LaNiPd2Ga4 [R-3m] / r2SCAN / energy width ΔE of the hyperbolic window: 0.00 eV / absorptive part ε_2 of the interband dielectric function averaged from 800 to 2500 nm: 32